Q: What does r2SCAN+rVV10 give for CaAgBi2 (P4/nmm)?
A: The electronic DOS at the Fermi energy is 0.44 per eV per atom.

Task: estimate the r²SCAN result for La8Ti (I4/mmm).
Answer: bulk elastic modulus 26 GPa